Computed values

CaAl2TiO6 (C2/c), negative charge carriers (e⁻); r2SCAN+SOC (remark: The electrons are so heavy that they may hop rather than move in bands, which the calculation assumes); absolute Seebeck coefficient S(T = 900 K) at doping level N = 1e+18 cm⁻³: -842 μV/K; absolute Seebeck coefficient S(T = 900 K) at doping level N = 1e+19 cm⁻³: -644 μV/K; absolute Seebeck coefficient S(T = 900 K) at doping level N = 1e+20 cm⁻³: -445 μV/K; absolute Seebeck coefficient S(T = 900 K) at doping level N = 1e+21 cm⁻³: -244 μV/K
ludwigite-type Ni2AlO2(BO3); Slack's formula on r2SCAN+U's elastic constants; lattice thermal conductivity estimated with the Slack equation at room temperature: 6.0 W/m·K
Ba4SrAu2 (Ima2); DFT-r2SCAN; principal EFG component V_zz at the Sr site: 2.78 ×10²¹ V/m²; η of the EFG at Sr: 0.78; unsigned quadrupole coupling constant (QCC) of Sr: 20.5 MHz; highest Sr NQR frequency: 3.25 MHz
In2(CN2)3 (R-3c), interstitial In; r2SCAN with HSE06 band edges (remark: further charges may be stable); (+1/+3) thermodynamic transition level above the valence band edge: 1.59 eV; (+1/+3) thermodynamic transition level below the conduction band edge: 1.77 eV
La3MnAlSe7 (P6_3); r2SCAN+rVV10 shifted to the HSE06 gap; n(0): 2.62; high-frequency dielectric constant: 6.88; refractive index at a wavelength of 589 nm: 2.81; long-wavelength Δn: 0.009; Δn(589 nm): 0.000; Abbe no.: 10
NbRuTe2 (P2_1/c); r2SCAN+rVV10; per-atom electron population of the occupied Ru(4d) states: 7.3; normalized first moment of the occupied Ru 4d projected density of states about E_F: -2.85 eV; per-atom electron population of the occupied Nb(4d) states: 4.2; normalized first moment of the occupied Nb 4d projected density of states about E_F: -2.64 eV; per-atom electron population of the occupied Te(5s) states: 1.8; normalized first moment of the occupied Te 5s projected density of states about E_F: -11.75 eV
MgZrIn (Amm2); DFT-r2SCAN; ⟨q_Bader⟩(Mg): 1.22 e; ⟨q_Bader⟩(Zr): 0.38 e; ⟨q_Bader⟩(In): -1.61 e
K2Zn(CN)4 (Fd-3m); RPBE; bulk modulus K: 14 GPa
orthorhombic SrSnO3(001)/cubic BP(110) heterostructure; r2SCAN+rVV10 with HSE06 band edges; VBO (SrSnO3 − BP): -3.35 eV; CBO (SrSnO3 − BP): -1.73 eV
TlCu3Se2 (C2/m), under biaxial strain of +3% in the (001) plane; PET-MAD-S 1.6 (machine-learned potential); strain energy: 5.863 meV/atom; average in-plane stress (tensile positive): 1.569 GPa
InGaB2N4 (I-42m), under biaxial strain of +0.8% in the (110) plane; DFT-r2SCAN; frequency of the lowest Γ-point optical mode (negative values denote imaginary frequencies): 207.1 cm⁻¹; orientation-averaged phonon thermal conductivity at room temperature: 23.13 W/m·K; average lattice thermal conductivity of the isotopically pure crystal at room temperature: 23.35 W/m·K
GeSi3 (Pmmn), (001) surface plane, H-passivated thin film, t = 5.5 Å; DFT (LDA); conduction band minimum below the vacuum level: 3.29 eV